First-principles data

Crystal	Symmetry	Case	Theory	Remark	Result	experiment
K$_{3}$In$_{3}$OsO$_{8}$ (potassium indium osmium oxide)	R$\bar{3}$m	-	r2SCAN	-	E$_{form}$ -1.7 eV per atom	-
ZrNbB4	P6/mmm	-	r2SCAN	-	intraband plasma frequency 6.99 eV; RMS Fermi velocity 8.98 ×10⁵ m/s; bulk resistivity × electron mean free path 9.25 ×10⁻¹⁶ Ω m²; lowest Drude plasma frequency 6.57 eV; maximum Drude plasma frequency 7.19 eV; ρλ product along the best axis 8.70 ×10⁻¹⁶ Ω m²	-
CeNdO2Cl2	P4mm	-	r2SCAN+U	-	NN Ce–O separation 2.35 Å; NN Nd–O separation 2.36 Å; NN Nd–Cl separation 3.09 Å; NN Ce–Cl separation 3.16 Å	-
CaCo$_{5}$Ge$_{3}$ (calcium cobalt germanide)	Cmcm	-	r2SCAN	-	mean Bader effective charge Q$_{B}$ of Ca 1.43 e; mean Bader effective charge Q$_{B}$ of Co -0.09 e; mean Bader effective charge Q$_{B}$ of Ge -0.33 e	-
Bi$_{2}$FeTiO$_{6}$ (bismuth iron titanium oxide)	P1	-	r2SCAN+U	-	highest lattice vibrational frequency 687 cm^-1; frequency of the highest longitudinal optical (LO) mode at the Γ point 687 cm^-1; average phonon frequency 296 cm^-1; Debye temperature from the mean phonon frequency 568 K; largest frequency gap in the phonon band structure 15 cm^-1; zero-point energy 55.1 meV per atom	-
TlBa$_{2}$PuF$_{8}$ (thallium barium plutonium fluoride)	I$\bar{4}$m2	-	r2SCAN	-	E$_{form}$ -3.8 eV per atom	-
AgInSeS	Cc	Ag on In's site, in the growth that favours it most	r2SCAN+rVV10 with HSE06 band edges	further charges may be stable	energy of formation for net charge -1 with the electron chemical potential at the VBM 1.84 eV; energy of formation for net charge -2 with the electron chemical potential at the VBM 2.92 eV	-
Pt$_{6}$Zn$_{5}$Ge (platinum zinc germanide)	Immm	-	r2SCAN	-	maximum ρλ over the transport axes 19.0 ×10⁻¹⁶ Ω m²	-
Ti-Pt-Au compound TiPt$_{3}$Au$_{2}$	Cmmm	-	LDA	-	V/N 15 A^3/atom	-
TmNiGe$_{2}$ (thulium nickel germanide)	Cmcm	-	r2SCAN	-	calculated density 9.07 g/cc; signed distance to the hull of all other phases (positive above) 14 meV per atom; total DOS at the Fermi energy 0.36 per eV per atom	-
PtCrSnO$_{6}$ (platinum chromium tin oxide)	P4$_{2}$nm	-	r2SCAN	-	electron DOS mass m$_{de}$ 9.4 m_0; effective density of states at the conduction band edge at room temperature 7.2e+20 per cm³; separation between the lowest conduction band and the next one of the same spin 0.00 eV; spin splitting between the conduction band edges 1.18 eV; m$_{h}$ 2.2 m_0; valence band DOS mass 4.4 m_0	-
K$_{5}$NbO$_{5}$ (potassium niobium oxide)	C2/c	-	r2SCAN	-	calculated density 3.01 g/cc; signed distance to the hull of all other phases (positive above) -19 meV per atom; cohesive energy 4.33 eV per atom	-
α-GaN	-	pair made of N-site As and a Ga vacancy (As$_\text{N}$–V$_\text{Ga}$)	HSE06	As_N–v_Ga(0) can rearrange into a lower defect; As_N–v_Ga can rearrange into a lower defect	binding energy E$_{b}$ for (As$_\text{N}$–V$_\text{Ga}$)$^{0}$ formed from As$_\text{N}^{0}$ + V$_\text{Ga}^{0}$ (positive means attraction) 4.01 eV	-
tetragonal WBaO$_{4}$	-	-	r2SCAN	doubtful	hole eff. mass (directional harmonic avg.) 3.059 m_0	-
C12H11NO2	P-1	-	HSE06	-	calculated band gap E$_{g}$ 3.3 eV	-
In$_{2}$F$_{3}$ (indium fluoride)	C2/m	-	HSE06	-	optical permittivity ε$_{opt}$ 4.04; index of refraction (n) 2.01; n$_{max}$ − n$_{min}$ 0.187; normal-incidence reflectance below the band gap 0.112; electronic polarizability α$_{e}$ 10.8 Å³ per formula unit	-
Ni-Rh-Ir compound Ni$_{3}$RhIr	P$\bar{1}$	-	r2SCAN	-	magnetic moment 0.7 μB/atom	-
Cmcm NiB(010) on Pm-3m Ca3SnO(100), fit 3	-	-	r2SCAN+rVV10	-	shortest interatomic distance across the interface 2.09 Å; interface dipole potential 2.99 eV	-
beta-Si3N4	P63/m	Hf on Si's site next to P on Si's site	r2SCAN	-	minimum energy found with respect to the nearest pair for charge +1 and defect–defect distance 3.89 Å 0.39 eV	-
Ti$_{3}$GaC (titanium gallium carbide)	Pmmm	-	r2SCAN	-	mean Bader effective charge Q$_{B}$ of Ti 1.16 e; mean Bader effective charge Q$_{B}$ of Ga -1.27 e; mean Bader effective charge Q$_{B}$ of C -2.22 e	-
PdZn11In	C2/m	-	r2SCAN	-	real part ε$_{1}$ of the complex permittivity for 633 nm light -29; imaginary permittivity ε″ at 633 nm 30	-
GaTb$_{4}$SbS$_{9}$	Aea2	on the r2SCAN structure	G0W0 and the Bethe-Salpeter equation, for the lowest exciton, which may be dark or indirect	4f levels left out	calculated E$_{g}$,opt 3.20 eV	band gap = 2.44 eV (orthorhombic)
AuPS$_{2}$	Pm	-	r2SCAN+rVV10 and r2SCAN	signs depend on the cell's orientation	d$_{31}$ 0.7 pC/N; d$_{32}$ 0.3 pC/N; d$_{33}$ 1.9 pC/N; d$_{35}$ 0.4 pC/N	-
Ti-Pd compound TiPd$_{5}$	Cmmm	-	r2SCAN	-	elastic tensor component C$_{11}$ 243 GPa; elastic tensor component C$_{12}$ 161 GPa; elastic tensor component C$_{13}$ 160 GPa; elastic tensor component C$_{22}$ 246 GPa; elastic tensor component C$_{23}$ 159 GPa; elastic tensor component C$_{33}$ 245 GPa	-
InGaAlSb$_{3}$ (indium gallium aluminum antimonide)	Imm2	-	r2SCAN+rVV10	-	elastic tensor component C$_{44}$ 36.7 GPa; elastic tensor component C$_{55}$ 36.7 GPa; elastic tensor component C$_{66}$ 19.9 GPa	-
Y-Ni compound Y$_{7}$Ni$_{16}$	I$\bar{4}$2m	-	r2SCAN	-	V/N 15 A^3/atom	-
Mg-Hf compound Mg$_{15}$Hf	P$\bar{6}$m2	-	r2SCAN	-	mean Bader effective charge Q$_{B}$ of Mg 0.44 e; mean Bader effective charge Q$_{B}$ of Hf -6.65 e	-
ScGeSbTe4	R3m	+1.5% biaxial strain in the (0001) plane	LDA	-	N(E) within ~0.2 eV of E$_{F}$ 0.118 states/eV per atom; strain energy 3.027 meV per atom; average in-plane stress (σ$_{xx}$ + σ$_{yy}$)/2 (tensile > 0) 1.149 GPa	-
AlFeTeO$_{6}$	P$\bar{3}$1c	at 600 K	r2SCAN+U	-	cubic force at classical thermal amplitudes (% of harmonic) 16; percent 4-phonon contribution to τ⁻¹ of heat-carrying phonons 6; percentage contribution of tunneling to thermal conductivity 9	-
IrSi(010) [Pnma]/Ta$_{2}$C(01$\bar{1}$1) [P$\bar{3}$m1] junction, coincidence cell 2	-	-	r2SCAN+rVV10	-	work of separation per unit area 3.85 J m-2; shortest interatomic distance across the interface 2.06 Å; work function of IrSi minus that of Ta$_{2}$C 0.457 eV	-
WCa$_{2}$SeO$_{8}$	P2/c	+0.75% uniaxial strain along [100]	N12-SX	-	calculated band gap E$_{g}$ 6.0 eV	-
LaPdZnSi2	I-4m2	on the lattice of LaPdZnGe2	r2SCAN	-	N(E) within ~0.2 eV of E$_{F}$ 0.246 states/eV per atom	-